Computed values

| Crystal | Space group | Method | Remark | Result |
|---|---|---|---|---|
| SnAuMgSc | Pmmm | r²SCAN | - | cell volume V 80.40 Å³; number of atoms in the cell 4 |
| Al2InAs3 | P3m1 | PBE+D3 | - | cell volume V (Z = 1) 149.4 Å³ |
| Rb3PbLa4Ta5O21 | Pm | PBEsol | - | cell volume V (34 atoms) 583.8 Å³ |
| D022 Al3Nb | - | PET-OMat-S (machine-learned potential) | - | cell volume V 128.2 Å³; number of formula units Z 2 |
| Al20Cu3Sb21 | P3 | r²SCAN | - | cell volume V 1245 Å³; number of atoms in the cell 44 |
| Zn2Cu2CaSr | P-3m1 | r²SCAN | - | cell volume V 131.9 Å³; number of formula units Z 1; volume per atom 21.98 Å³ |
| CuAg6F8 | C2/m | r²SCAN+U | - | cell volume V (30 atoms) 426.3 Å³ |
| SnSrO2 | Pmmn | HSE06 | - | cell volume V (8 atoms) 172.3 Å³ |
| CoLi2F5 | C2/c | r²SCAN+U | - | cell volume V 326.4 Å³; number of atoms in the cell 32 |
| Sn3MgAg2Se4S4 | C2/m | r²SCAN | - | cell volume V 665.3 Å³; number of atoms in the cell 28 |
| BiK2Cs | Fm-3m | r²SCAN | - | cell volume V 679.6 Å³; number of formula units Z 4 |
| Al2STe2 | C2/m | r²SCAN+D3(BJ) | - | cell volume V 602.6 Å³; number of atoms in the cell 20 |
| wolframite NbInO4 | - | PBEsol | - | cell volume V 144.7 Å³; number of formula units Z 2; volume per atom 12.06 Å³ |
| La6SbBi5 | C2/m | PBEsol | - | cell volume V (24 atoms) 837.8 Å³ |
| Tl2SnS3 | C2/m | AM05 | - | cell volume V (Z = 4) 672.2 Å³ |
| V2Co | Fm-3m | RPBE | - | cell volume V (Z = 4) 175.2 Å³ |
| Nb2TaZrHfN5 | Imm2 | PBE | - | cell volume V (Z = 2) 224.7 Å³ |
| V2CN | R-3m | GFN1-xTB (tight binding) | - | cell volume V (hexagonal axes) 102.3 Å³; number of formula units Z 3; volume per atom 8.527 Å³ |
| YLaO3 | P3m1 | PBEsol | - | cell volume V 73.32 Å³; number of formula units Z 1 |
| PbNiCoCd | F-43m | LDA | doubtful | cell volume V 235.5 Å³; number of atoms in the cell 16; volume per atom 14.72 Å³ |
| RuSe2 | Pa-3 | rVV10 | - | cell volume V 225.2 Å³; number of formula units Z 4 |
| ordered Cs0.5Rb0.5 | Pm-3m | PBE | - | cell volume V 205.2 Å³; number of atoms in the cell 2; volume per atom 102.6 Å³ |
| D022 Al3V | - | r²SCAN | - | cell volume V 115.3 Å³; number of atoms in the cell 8; volume per atom 14.41 Å³ |
| K2GeO2 | P212121 | r²SCAN+rVV10 | - | cell volume V (20 atoms) 378.0 Å³; volume per atom 18.90 Å³ |